DFT results

* Al3 As2 Sb1 in I-4m2, no. 119: PET-OMAD-S (machine-learned potential) formation energy per atom -0.30 eV/atom